DFT results

crystal  space group  functional  remark  B/G ratio  speed of longitudinal sound waves [km/s]  transverse wave speed cT [km/s]  Debye-averaged speed of sound [km/s]  Debye temperature θD [K]  κL,min [W/m·K]
Mn3FeP4  Pm  DFT-r2SCAN  metallic, and in good metals electrons carry most of the heat  1.04  7.02  4.56  5.00  649  1.7
CaNiPdAl5  Imm2  DFT-r2SCAN  metallic, and in good metals electrons carry most of the heat  1.77  6.20  3.52  3.91  449  1.1
Ag2GeTe2Se  Cmc21  r2SCAN+rVV10  -  3.76  3.30  1.46  1.65  160  0.37
CdZn4Se4S  Imm2  DFT-r2SCAN  -  2.38  4.40  2.28  2.56  267  0.61
FeIn2SbO7  Imma  r2SCAN+U  -  2.35  6.63  3.45  3.86  508  1.5
Mg3IrZn8  R3m  DFT-r2SCAN  metallic, and in good metals electrons carry most of the heat  1.64  4.96  2.87  3.19  385  0.98
Sc2MgPd4Ga  P4/mmm  DFT-r2SCAN  metallic, and in good metals electrons carry most of the heat  3.64  4.70  2.11  2.38  279  0.77
Hf4C2Bi  R-3m  DFT-r2SCAN  metallic, and in good metals electrons carry most of the heat  2.32  4.10  2.15  2.40  275  0.69